Simulation summary

r2SCAN+DMFT at 600 K with a fixed double counting run on orthorhombic Fe5Co6Si in No. 71 finished: sensitivity of the electrical resistivity to a factor-of-ten decrease in the assumed scattering rate = 6 %, thermoelectric power factor S²σ of the paramagnetic phase at 600 K from DMFT = 1.8 μW/(cm K²), paramagnetic DMFT electronic thermal conductivity at 600 K = 12.2 W/(m K)
r2SCAN run on V12CuGe3 in Pmmm finished: shear modulus = 79.6 GPa, tensile modulus = 206 GPa, Poisson's ratio σ = 0.29, mass per unit volume = 6.96 g/cm3, bulk modulus B = 164 GPa, elastic anisotropy index Aᵁ = 0.17
r2SCAN run on hexagonal Ni5P2(0001) surface in No. 185, top layer 3 Ni, then Ni and, on the other side, top layer 3 Ni, then 2 P finished: mean specific surface energy = 1.55 J/m², mean surface stress (fxx + fyy)/2 (tension positive) = 1.4 N/m
HSE06 run on X2-yttrium monosilicate in No. 15, O vacancy (V_O), site 8f at 0.09 0.5 0.14 (remark: further charges may be stable) finished: transition level (+2/0) above Ev = 3.71 eV, transition level (+2/0) below Ec = 2.79 eV, acceptor ionization energy (0/−1) = 6.14 eV, acceptor level (0/−1) below Ec = 0.36 eV
BEEF-vdW run on cubic CuPd2Sn in No. 225 finished: mean atomic volume = 16.2 Å3/atom
Boltzmann equation in r2SCAN+U run on tetragonal copper(II) oxide in No. 131, temperature: 300 finished: r2SCAN+U BTE mode-averaged phonon linewidth normalized by frequency at room temperature = 0.79 %, κC/(κP + κC) at room temperature (r2SCAN+U phonon BTE) = 0.62 %
r2SCAN run on orthorhombic MgIrSn in No. 62 finished: bulk modulus B = 94 GPa
r2SCAN+U run on orthorhombic erbium manganite in No. 62 finished: E_form = -3.08 eV atom⁻¹